Simulation summary

- TaMnB (tantalum manganese boride) in Pmma: DFT-r2SCAN average Bader volume of Ta 12.2 Å^3, average Bader volume of Mn 11.1 Å^3, average Bader volume of B 9.7 Å^3
- Rb4BiPa3O12 (rubidium bismuth protactinium oxide) in Im-3m: DFT-r2SCAN average volume per atom 16 Å^3/atom